DFT results

## ordered Si0.25Ge0.75S2 (I-42m)
HSE06+D3(BJ) results
remark: doubtful: it includes the strain energy of another functional's geometry
excess enthalpy over a mechanical mixture of P42/nmc GeS2 and P42/nmc SiS2: -0.359 meV atom⁻¹